- NiHfTeO₆ (P3̄1c, trigonal): r²SCAN+U elastic constant (C11) 297 GPa, elastic constant (C12) 151 GPa, elastic constant (C13) 74.6 GPa, elastic constant (C33) 170 GPa, elastic constant (C44) 54.0 GPa, elastic constant (C15) -13.9 GPa
- SrMg4Rh2 (P42/mnm): r²SCAN permittivity at 633 nm (ε1) -9.2, permittivity at 633 nm (ε2) 16
- AgCuHgGeTe₄ (C2, monoclinic), I4̄ site ordering: GGA-PBEsol volume 29.6 Å³ per atom
- Na₂PtSe₂(100) slab (Cmc2₁, orthorhombic), thickness t = 7.4 Å: HISS surface electron affinity 3.20 eV
- non-crystalline Sn₀.₇₂Ga₀.₂₈O₁.₈₆: r²SCAN+rVV10 (remark: a learned potential made the glass; this method failed its lab check; its conductivities tend to be low) Allen-Feldman thermal conductivity (600 K) 0.964 W/(m K)
- Cu(BF4)F (C2/c): r²SCAN volume 12.2 Å³ per atom
- K₂VCl₃F (Immm, orthorhombic): r²SCAN+D3(BJ)-ATM (remark: not the ground state) net moment 0.43 μB per atom
- Li₂AlGaSe₂Te₂ (P1, triclinic): revPBE0 calculated smallest direct gap 2.253 eV